crystal	symmetry	method	cell volume (hexagonal axes, 24 atoms) [Å³]	volume per atom [Å³]
Cs$_2$RbKBr$_4$	R$\bar{3}$m	r²SCAN	1046	43.60